Within r2SCAN+SOC, Co2PdGa3 (P4/mmm) is found to have a spin magnetisation of 0.24 T.
Ca2 Ga1 Ni9 (Cmmm) was studied in r2SCAN+SOC, where its spin magnetisation equals 0.22 T.